Simulation summary

[r2SCAN] Ba2PrRuO6 [C2/m]: nearest-neighbour bond length d(Ru–O) = 1.96 Å, nearest-neighbour bond length d(Pr–O) = 2.34 Å, nearest-neighbour bond length d(Ba–O) = 2.77 Å